First-principles data

r2SCAN gives monoclinic Sr2Zn3Ga2 [C2/m] a Ga quadrupolar coupling constant CQ (absolute value) of 18.1 MHz and a highest pure quadrupole resonance frequency of gallium of 9.08 MHz.

r2SCAN gives ZrCu2Zn3 [P63/mmc] a Cu quadrupolar coupling constant CQ (absolute value) of 0.976 MHz and a highest pure quadrupole resonance frequency of copper of 0.488 MHz.

r2SCAN+rVV10 predicts that monoclinic C14H12BrClN2O4 [P2_1] has a Cl quadrupolar coupling constant CQ (absolute value) of 72.3 MHz and a highest pure quadrupole resonance frequency of chlorine of 36.2 MHz.

r2SCAN+rVV10 gives orthorhombic Ba2MgZrSe5 [Cmc2_1] a Zr quadrupolar coupling constant CQ (absolute value) of 31.4 MHz and a highest pure quadrupole resonance frequency of zirconium of 9.15 MHz.

r2SCAN+rVV10 predicts that tetragonal Na2MnGeSe4 [I-4] has a Ge quadrupolar coupling constant CQ (absolute value) of 12.4 MHz, a highest pure quadrupole resonance frequency of germanium of 2.07 MHz, a Se-site Vzz of 32.5 ×10²¹ V/m² and an asymmetry parameter of the electric field gradient at Se of 0.16.

r2SCAN gives SrBi2F11 [Ibam] a Bi quadrupolar coupling constant CQ (absolute value) of 282 MHz and a highest pure quadrupole resonance frequency of bismuth of 46.9 MHz.

r2SCAN+rVV10 gives monoclinic Ba8NiCu2 [C2/m] a Cu quadrupolar coupling constant CQ (absolute value) of 16.7 MHz and a highest pure quadrupole resonance frequency of copper of 8.70 MHz.

r2SCAN+U gives monoclinic Li4CrAsO6 [C2] an As quadrupolar coupling constant CQ (absolute value) of 9.24 MHz and a highest pure quadrupole resonance frequency of arsenic of 4.84 MHz.